First-principles data

compound	symmetry	system	method	remark	result	experimental value
C6H10CdN4O8S2	P2_1/c	-	r2SCAN+rVV10	-	hole effective mass along c 2.0 m_0; effective mass of holes in the b direction 11 m_0; hole effective mass perpendicular to the bc plane 24 m_0	-
a-Ge–Te–S (6 at.% Ge, 44 at.% Te and 50 at.% S)	-	-	r2SCAN+rVV10	a learned potential made the glass; this method failed its lab check; its conductivities tend to be low	κAF at 600 K 0.141 W/mK	-
Sc2S3 (discandium trisulfide)	R-3m	-	r2SCAN+rVV10	-	energy above hull (E_hull) 90 meV atom⁻¹; atomization energy per atom 5.66 eV/atom; volumetric mass density 2.75 g/cm³	Sc2S3 (Fddd): cohesive energy 5.71 eV per atom (heats of formation), density 2.89 g/cm³ (pycnometer)
Ga0.967B0.033P	P63mc	random alloy	DFT-HSE06	-	energy of the lowest conduction band at M above the valence-band top 2.17 eV; conduction band edge near k = (0.45, 0, 0.33) relative to the VBM 2.19 eV	-
Ca2Pd4InSn3	P-4m2	-	DFT-r2SCAN	-	number of 5s electrons per tin atom in filled states 1.5; EF-referenced center of mass of the occupied Sn 5s partial DOS -7.65 eV; number of 5p electrons per tin atom in filled states 3.0; EF-referenced center of mass of the occupied Sn 5p partial DOS -2.85 eV	-
Ba2Sb2O2Se3	C2/m	-	r2SCAN+SOC	The undoped crystal's own electrons and holes change the coefficient by 10 μV/K or more up to 10¹⁸ per cm³ at 900 K, and the second set's often at heavier doping and lower temperature too. Those values hang on the gap, and on giving electrons and holes the same relaxation time. r2SCAN usually makes a gap too narrow. HSE06 gives these bands a gap of 1.39 eV	undoped Seebeck coefficient at 600 K -63 μV/K	-
ordered AgGaTe0.5Se1.5	C2	Si_Ga	r2SCAN+rVV10 with HSE06 band edges	-	ε(+/0) − Ev 1.35 eV; Ec − ε(+/0) 0.01 eV	-
Nb11Mo	Immm	on the lattice of V11Mo	DFT (LDA)	-	electronic DOS in a window of about ±0.4 eV centered on the Fermi energy 0.860 states/eV per atom	-
ScTiRu2	P4/mmm	-	DFT-r2SCAN	-	stiffness coefficient c11 361 GPa; stiffness coefficient c12 103 GPa; stiffness coefficient c13 105 GPa; stiffness coefficient c33 335 GPa; stiffness coefficient c44 67.9 GPa; stiffness coefficient c66 67.3 GPa	-
NiIr8	I4/mmm	-	DFT-r2SCAN	-	N(EF) with SOC 1.09 per eV per atom; cohesive energy with SOC 6.17 eV/atom	-
Nb2Pd2LiAg	Amm2	on the lattice of Zr2Pd2LiAg	r2SCAN+D3(BJ)-ATM	-	electronic DOS in a window of about ±0.2 eV centered on the Fermi energy 0.725 states/eV per atom	-
Mo3P (trimolybdenum phosphide)	I-42m	-	DFT-r2SCAN	metallic, and in good metals electrons carry most of the heat	electronic heat conductivity λe at 300 K by the Wiedemann–Franz–Lorenz law 4.9 W/mK; B/G 2.52; speed of sound (longitudinal) 6.71 km s⁻¹; sound velocity vT (shear mode) 3.42 km s⁻¹; mean sound velocity vm 3.83 km s⁻¹; T_Debye 468 K; amorphous limit of the lattice thermal conductivity 1.3 W/mK	-